## SrGa2Te2Se2 (space group Cccm)
r2SCAN+rVV10 results
conventional cell volume (28 atoms): 837.8 Å³

## CsZn4P3 (space group P4/mmm)
HSEsol results
conventional cell volume (Z = 1): 167.4 Å³